Ba4 Cu1 Pt2 Sb4 Zn1 (space group No. 44) | MACE-MPA-0 (machine-learned potential) | VRH shear modulus G: 23.23 GPa | isotropic Young's modulus in the Voigt–Reuss–Hill (VRH) scheme: 59.18 GPa | maximum phonon frequency at Γ (simulation cell): 162.2 1/cm | VRH Poisson's ratio: 0.274 | longitudinal wave speed cL in a polycrystal: 3.247 km s⁻¹ | speed of sound (shear waves, polycrystal): 1.811 km s⁻¹
B2 Ba1 Rh3 (space group No. 191) | SevenNet-0 (machine-learned potential) | VRH shear modulus G: 54.17 GPa | isotropic Young's modulus in the Voigt–Reuss–Hill (VRH) scheme: 145.5 GPa | C11: 215.4 GPa | C12: 110.2 GPa | C13: 124.0 GPa | C33: 254.7 GPa
Cd1 In1 N4 P1 Zn1 (space group No. 7) | DFT-PBEsol | VRH shear modulus G: 71.61 GPa | isotropic Young's modulus in the Voigt–Reuss–Hill (VRH) scheme: 187.5 GPa | maximum phonon frequency at Γ (simulation cell): 883.6 1/cm | energy relative to the composition-weighted average of Zn2InPN4 and Cd2InPN4 in their Pmn21 forms: 7.691 meV atom⁻¹ | VRH Poisson's ratio: 0.309 | longitudinal wave speed cL in a polycrystal: 6.362 km s⁻¹
B2 Ga1 P2 Sb1 (space group No. 156) | DFT-PBEsol | VRH shear modulus G: 79.18 GPa | isotropic Young's modulus in the Voigt–Reuss–Hill (VRH) scheme: 191.0 GPa | C11: 213.0 GPa | C12: 55.21 GPa | C13: 44.48 GPa | C33: 261.9 GPa
Au1 Bi1 Se3 Sr1 (space group No. 11) | PET-MAD-S 1.6+D3(BJ) (machine-learned potential) | VRH shear modulus G: 20.22 GPa | isotropic Young's modulus in the Voigt–Reuss–Hill (VRH) scheme: 52.55 GPa | VRH Poisson's ratio: 0.300 | longitudinal wave speed cL in a polycrystal: 3.015 km s⁻¹ | speed of sound (shear waves, polycrystal): 1.613 km s⁻¹ | Debye temperature derived from elastic moduli: 181.0 K
As4 Cd1 Sr4 Zn1 (space group No. 8) | PET-OMat-S (machine-learned potential) | VRH shear modulus G: 23.63 GPa | isotropic Young's modulus in the Voigt–Reuss–Hill (VRH) scheme: 59.25 GPa | VRH Poisson's ratio: 0.254 | longitudinal wave speed cL in a polycrystal: 3.866 km s⁻¹ | speed of sound (shear waves, polycrystal): 2.221 km s⁻¹ | Debye temperature derived from elastic moduli: 239.9 K
O3 Si1 Zn1 (space group No. 155) | rigid-ion Morse (force field) | VRH shear modulus G: 73.65 GPa | isotropic Young's modulus in the Voigt–Reuss–Hill (VRH) scheme: 198.7 GPa | C11: 344.9 GPa | C12: 187.5 GPa | C13: 110.4 GPa | C33: 473.1 GPa
Cu4 Mn1 Te4 (space group No. 121) | SevenNet-0 (machine-learned potential) | VRH shear modulus G: 11.92 GPa | isotropic Young's modulus in the Voigt–Reuss–Hill (VRH) scheme: 33.18 GPa | C11: 56.47 GPa | C12: 45.69 GPa | C13: 46.79 GPa | C33: 69.70 GPa
As4 B1 In4 Sb1 (space group No. 160) | PET-MAD-S 1.6 (machine-learned potential) | VRH shear modulus G: 28.77 GPa | isotropic Young's modulus in the Voigt–Reuss–Hill (VRH) scheme: 74.23 GPa | C11: 97.32 GPa | C12: 37.85 GPa | C13: 33.41 GPa | C33: 128.6 GPa
As4 Se3 (space group No. 166) | MACE-MPA-0+D3(BJ) (machine-learned potential) | VRH shear modulus G: 24.69 GPa | isotropic Young's modulus in the Voigt–Reuss–Hill (VRH) scheme: 64.21 GPa | C11: 109.9 GPa | C12: 41.07 GPa | C13: 41.28 GPa | C33: 52.16 GPa
Al1 C2 Nb1 (space group No. 123) | MACE-MPA-0 (machine-learned potential) | VRH shear modulus G: 95.50 GPa | isotropic Young's modulus in the Voigt–Reuss–Hill (VRH) scheme: 250.3 GPa | C11: 371.1 GPa | C12: 161.2 GPa | C13: 135.4 GPa | C33: 374.4 GPa